Ir2B3 (#194) was studied in DFT-PBEsol, where its unit cell volume equals 100.3 Å³ and its number of atoms in the cell equals 10.

Mo13N24 (#12) was studied in r2SCAN+rVV10, where its unit cell volume (74 atoms) equals 720.8 Å³.

Within DFT-r2SCAN, Pd3Pb (Pm-3m) is found to have a unit cell volume of 67.68 Å³ and a number of formula units Z of 1.

YTe2 (#129) was studied in r2SCAN+rVV10, where its unit cell volume equals 173.5 Å³, its number of formula units Z equals 2 and its volume per atom equals 28.92 Å³.

MgBe2F6 (#5) was studied in DFT-r2SCAN, where its unit cell volume equals 229.5 Å³ and its number of atoms in the cell equals 18.

Mn2AlGe (#107) was studied in r2SCAN+rVV10 (remark: doubtful: the cells may be in different spin or electronic states, so their differences needn't come from the stated change), where its unit cell volume (Z = 2) equals 105.7 Å³.

Sb4Se3 (#166) was studied in r2SCAN+D3(BJ), where its unit cell volume (hexagonal axes) equals 1187 Å³, its number of formula units Z equals 6 and its volume per atom equals 28.26 Å³.

ScSbO4 (#65) was studied in LAK, where its unit cell volume equals 144.6 Å³ and its number of formula units Z equals 2.

Within PBE+D3(BJ), pyrite-type RhSe2 is found to have a unit cell volume of 218.7 Å³ and a number of formula units Z of 4.

Cu3TiS2Te2 (#35) was studied in DFT-PBEsol, where its unit cell volume (16 atoms) equals 345.6 Å³.

Within DFT-r2SCAN, YZr5O12 (#1) is found to have a unit cell volume (18 atoms) of 212.2 Å³.

WSO2 (#123) was studied in DFT-r2SCAN, where its unit cell volume (4 atoms) equals 68.16 Å³.

CePt2Si2 (P4/nmm) was studied in DFT-PBE, where its unit cell volume equals 178.4 Å³, its number of formula units Z equals 2 and its volume per atom equals 17.84 Å³.

Within DFT-PBE, Ta2NbGe6 (#21) is found to have a unit cell volume of 295.1 Å³, a number of formula units Z of 2 and a volume per atom of 16.40 Å³.

Within DFT-r2SCAN, InPbBi (Pnma) is found to have a unit cell volume (12 atoms) of 365.2 Å³ and a volume per atom of 30.43 Å³.

Sc5TiZn6 (#71) was studied in MACE-MPA-0 (machine-learned potential), where its unit cell volume equals 431.8 Å³ and its number of formula units Z equals 2.